We ran phonons alone in r2SCAN, at 300 K on tetragonal ScCoNiSi3 (#139) (spin-orbit: if heavy) and found that its phonon-limited electrical resistivity at 300 K is 38.02 μΩ cm and its electron λ_mfp (300 K, r2SCAN, any SOC correction applied) is 4.6 nm.